Simulation summary

Within r2SCAN, a (0 0 1) slab of Al<sub>2</sub>GeO<sub>5</sub> (C2/c, No. 15) is found to have a surface energy of 1.68 J/m². Within r2SCAN, Mn<sub>5</sub>Pt<sub>6</sub>Al (Cmmm, No. 65) is found to have a Mn 3d projected DOS at the Fermi level (states/eV per Mn atom) of 0.18, a Pt 5d projected DOS at the Fermi level (states/eV per Pt atom) of 0.15 and an Al 3p projected DOS at the Fermi level (states/eV per Al atom) of 0.22. CsMgCrF<sub>6</sub> (P312, No. 149) was studied in r²SCAN+U, where its electron effective mass m<sub>n</sub>* (density of states) equals 13 m0, its effective DOS N<sub>c</sub> (T = 300 K) equals 1.2e+21 cm⁻³, its CB1–CB2 separation within the CBM spin channel equals 0.03 eV, its exchange splitting between the conduction band minima of the two spin channels equals 0.91 eV, its hole DOS effective mass equals 23 m0 and its N<sub>v</sub> at 300 K equals 2.8e+21 cm⁻³. NbRhZn (P6<sub>3</sub>/mmc, No. 194) was studied in r2SCAN, where its reflectance at a wavelength of 450 nm equals 60 %, its reflectance at a wavelength of 550 nm equals 63 %, its reflectance at a wavelength of 633 nm equals 59 % and its reflectance at a wavelength of 650 nm equals 58 %. Within r2SCAN, Al<sub>2</sub>PSb (P3m1, No. 156) (-3% [11-20] uniaxial strain) is found to have a lowest q = 0 optical phonon frequency ν<sub>opt</sub> (minus sign if imaginary) of 73.47 cm^-1, an isotropic average of the lattice thermal conductivity tensor at 300 K of 36.29 W/(m·K), a phonon thermal conductivity perpendicular to the c-axis at 300 K of 41.87 W/(m·K), a c-axis lattice thermal conductivity at 300 K of 25.12 W/(m·K) and an isotropic average of the lattice thermal conductivity tensor at 300 K in the absence of isotopic disorder of 37.15 W/(m·K). HfAl<sub>2</sub> (Fd-3m, No. 227) (spin-orbit: if heavy) was studied in the Boltzmann equation for a metal (on r²SCAN's electron-phonon coupling, with PBEsol's spin-orbit correction), where its phonon-limited electrical resistivity at 300 K equals 31.15 μΩ-cm, its r2SCAN electron-phonon resistivity at 300 K in the lowest-resistivity direction, including any SOC correction equals 31.15 μΩ-cm, its r2SCAN electrical resistivity anisotropy ratio (max/min, including any SOC correction) equals 1.00, its electron MFP at 300 K (r²SCAN, incl. SOC correction if any) equals 33.4 nm, its electron transport relaxation time τ<sub>tr</sub> at 300 K (Drude model, r2SCAN, incl. any SOC correction) equals 52.6 fs and its line resistivity at 8 nm linewidth and 300 K (square cross-section, r2SCAN with any spin-orbit coupling correction) equals 113.1 μΩ-cm. Ag<sub>2</sub>CdIBr<sub>3</sub> (P1, No. 1) was studied in r²SCAN+rVV10 shifted to the HSE06 gap, where its direct absorption edge (α = 1 μm⁻¹) equals 2.93 eV, its theoretical blueshift of the absorption onset from the bandgap equals 0.08 eV, its direct absorption edge (α = 10 μm⁻¹) equals 4.25 eV, its optical absorption coefficient for vertical transitions at a wavelength of 589 nm equals 0.00 per μm and its ideal solar cell efficiency η (thickness L = 0.5 μm, direct absorption) equals 5.5 %. Within r²SCAN+rVV10 with HSE06 band edges, a TiAl<sub>3</sub>(112)/cubic HfO<sub>2</sub>(110) stack (remark: this method failed a lab check: a barrier's change between two metals on one substrate) is found to have a barrier height Φ<sub>Bn</sub> of 1.06 eV and a barrier height Φ<sub>Bp</sub> of 4.37 eV. Within r2SCAN, Sc<sub>6</sub>C<sub>2</sub>ON<sub>2</sub> (C2/m, No. 12) is found to have a C<sub>46</sub> of -11.4 GPa. Cd<sub>3</sub>Zn<sub>2</sub>S<sub>5</sub> (R3m, No. 160) was studied in r2SCAN (remark: without LO-TO splitting), where its highest phonon wavenumber at q = 0 (without LO–TO splitting) equals 335 cm^-1. Ba2MgMoO6 (Fm-3m) was studied in r2SCAN, where its ΔH<sub>f</sub> equals -2.89 eV per atom. R-3m LiCoO₂(10-14) on top of Fd-3m Si(100) was studied in r²SCAN+rVV10 with HSE06 band edges, where its ΔE<sub>v</sub> (LiCoO<sub>2</sub> relative to Si) equals -1.82 eV and its ΔE<sub>c</sub> (LiCoO<sub>2</sub> relative to Si) equals 1.31 eV. tetragonal zircon BiVO4 (I41/amd) (+0.75% uniaxial strain along [001]) was studied in LAK, where its theoretical smallest valence-to-conduction band gap at the same k-point equals 3.188 eV. Within HSE06, Ag<sub>2</sub>TeI<sub>4</sub> (I4/m, No. 87) (-0.8% equibiaxial strain in (100)) is found to have a theoretical smallest valence-to-conduction band gap at the same k-point of 2.454 eV, a strain energy of 0.334 meV per atom and an average in-plane stress (tensile positive) of -0.170 GPa. Electrons in Ca3MoO6 (P21/c) was studied in r²SCAN + spin-orbit coupling, where its thermopower S with 1e+18 carriers/cm³ at 600 K equals -720 μV K⁻¹, its thermopower S with 1e+19 carriers/cm³ at 600 K equals -522 μV K⁻¹, its thermopower S with 1e+20 carriers/cm³ at 600 K equals -329 μV K⁻¹ and its thermopower S with 1e+21 carriers/cm³ at 600 K equals -159 μV K⁻¹. Within HSE06, CsScNpS<sub>5</sub> (Cmcm, No. 63) is found to have a theoretical energy band gap of 1.65 eV. argutite (GeO<sub>2</sub>) was studied in PBEsol, with the gap widened to HSE06's, where its electronic part of the relative permittivity after widening the bandgap to that of HSE06 equals 3.9 and its static permittivity ε<sub>s</sub> (HSE06-corrected band gap) equals 14.2. Within r2SCAN, 27H-SiC is found to have an in-plane (ab) hole effective mass of 1.3 m0 and a c-axis hole effective mass of 7.4 m0. As measured, SiC (4H, P63mc) has a hole mass of 0.66 m_e (in the basal plane) and a hole mass of 1.75 m_e (along c, 298 K). Within PBEsol+DMFT, KAg<sub>2</sub>RhF<sub>6</sub> (R-3, No. 148) is found to have an instantaneous d-shell moment (maximum over sites) of 0.810 μB. Ba<sub>2</sub>PtInO<sub>6</sub> (Fm-3m, No. 225) was studied in r2SCAN, where its highest pure quadrupole resonance frequency of oxygen equals 2.65 MHz. A (1 1 0) slab of LiBS<sub>2</sub> (I-42d, No. 122) was studied in r2SCAN, where its valence band maximum below the vacuum level equals 5.97 eV. YMgCu<sub>4</sub> (F-43m, No. 216) was studied in r2SCAN, where its average on-site force constant of Y equals 115 N/m, its average on-site force constant of Mg equals 74 N/m and its average on-site force constant of Cu equals 90 N/m. Nitrogen replacing oxygen (N<sub>O</sub>) in SnTe<sub>3</sub>O<sub>8</sub> (Ia-3, No. 206) (16c site (0.17, 0.17, 0.17), most favorable growth conditions for this defect) was studied in r²SCAN with HSE06 band edges, where its defect formation energy at mid-gap equals 2.97 eV. Within r2SCAN, NiCuIn4 (I4/mcm) is found to have a λ at the reflectance dip of 520 nm and a reflectance at the dip minimum of 62 %.